Calculated properties

LaNiGa (C2/m) by SevenNet-l3i5 (machine-learned potential) → unit cell volume 245.1 Å³, number of formula units Z 4
orthorhombic Ni3Au3Sn2 (No. 38) by PBEsol → unit cell volume (Z = 2) 248.6 Å³
tetragonal MgScZr (No. 129) by PBEsol → unit cell volume 135.5 Å³, number of formula units Z 2, volume per atom 22.58 Å³
rhombohedral Y6FeO12 (No. 148) by r²SCAN → unit cell volume (hexagonal axes) 746.6 Å³, number of formula units Z 3